Simulation summary

Q: What does r²SCAN give for Y$_{4}$CoRu (C2/c)?
A: The saturation magnetisation μ_0M_s is 0.009 T and the spin polarization P at the Fermi energy is 3 %.

Task: estimate the r2SCAN+U+rVV10 result for NiMn(OH)$_{2}$Cl$_{2}$ (P3m1).
Answer: saturation magnetisation μ_0M_s 0.23 T